First-principles data

## a-ScO<sub>1.29</sub>N<sub>0.14</sub>/4H-SiC interface
r2SCAN results
remark: a learned potential made the glass
insulator density: 3.59 g/cm³
insulator's optical permittivity: 4.39

## a-Mg<sub>0.7</sub>Hf<sub>0.3</sub>O<sub>1.3</sub>/SiGe interface
r2SCAN results
remark: a learned potential made the glass; this method failed its lab check
insulator density: 5.459 g/cm³
insulator's optical permittivity: 3.300

## amorphous Hf0.7Pr0.3O1.35N0.34 on GaN
r2SCAN results
remark: a learned potential made the glass
insulator density: 8.436 g/cm³
insulator's optical permittivity: 4.737

## a-Dy<sub>0.9</sub>Si<sub>0.1</sub>O<sub>1.55</sub>/4H-SiC interface
r2SCAN results
remark: a learned potential made the glass
insulator density: 7.608 g/cm³
insulator's optical permittivity: 3.649

## a-B<sub>0.9</sub>Ga<sub>0.1</sub>O<sub>1.5</sub>/4H-SiC interface
r2SCAN results
remark: a learned potential made the glass
insulator density: 1.843 g/cm³
insulator's optical permittivity: 2.046